DFT results

rVV10 run on Co4Pt5 (No. 139) finished: total spin moment per formula unit = 8.75 μB
SCAN run on VMo2S4 (C2/m) (remark: other calculations of this phase find no net moment) finished: total spin moment per formula unit = 2.78 μB
r²SCAN run on Cu2AuSn (No. 59) finished: total spin moment per formula unit = 0.00 μB
r2SCAN+rVV10 run on Mn2As2Se5S3 (No. 1) (remark: another spin order may be lower) finished: total spin moment per formula unit = 4.73 μB
r²SCAN run on Mn2HfSe4 (No. 65) finished: total spin moment per formula unit = 0.00 μB
GGA-PBEsol run on FeNi2 (P-3m1) finished: total spin moment per formula unit = 3.68 μB
r²SCAN run on LaAs2 (No. 2) finished: total spin moment per formula unit = 0.00 μB
r²SCAN run on Li2CrHfS4 (No. 10) finished: total spin moment per formula unit = 0.00 μB
r²SCAN run on Ca2MgSi2O7 (No. 113) finished: total spin moment per formula unit = 0.00 μB
r²SCAN run on Ni3SnTe2 (P63/mmc) finished: total spin moment per formula unit = 0.00 μB
PBEsol+SOC run on CoMnS3 (P21/m) (remark: another spin order may be lower) finished: total spin moment per formula unit = 2.31 μB
r2SCAN+rVV10 run on MnHgSeTe (No. 156) (remark: not the ground state) finished: total spin moment per formula unit = 4.99 μB
r²SCAN run on K2Ir(IO3)6 (No. 148) finished: total spin moment per formula unit = 0.00 μB
GGA-PBEsol run on Zr9N10 (No. 194) finished: total spin moment per formula unit = 0.00 μB
r2SCAN+rVV10 run on NaTl4In5Se10 (No. 140) finished: total spin moment per formula unit = 0.00 μB
r²SCAN run on Tl4TiO4 (No. 14) finished: total spin moment per formula unit = 0.00 μB